CuSbS3 (R-3); r²SCAN+rVV10 with HSE06 band edges (remark: only lower bounds); p type limit above valence band: 0.39 eV; n type limit below conduction band: -0.61 eV
monoclinic InAsS (P2₁/m), hole transport; HSE06 + SOC; highest power factor over relaxation time (900 K): 14 ×10¹⁰ W/(m K² s)
orthorhombic ZnSnO₃ (Amm2); vdW-DF-cx; volume: 17 Å³/atom
ErMoO4Cl (C2/m), S on Cl's site, in the growth that favours it most; r²SCAN with HSE06 band edges; formation energy with Fermi level at valence band top (charge +3): -1.46 eV; formation energy with Fermi level at valence band top (charge 0): 2.05 eV; formation energy with Fermi level at valence band top (charge -1): 4.54 eV
high-pressure orthorhombic FeP₄; r2SCAN; bulk modulus: 147 GPa
Mg2HgZnSe4 (I-42m), Fe on Mg's site; r²SCAN+rVV10 with HSE06 band edges; emission width at 300 K (electron capture at charge +1): 0.28 eV
trigonal SrPtSbO₆ (P312), (101̄1)-oriented surface, terminated by O over O and Pt; r2SCAN; work function: 5.9 eV
trigonal KMnSbI₆ (P312); HSE06; theoretical band gap: 3.0 eV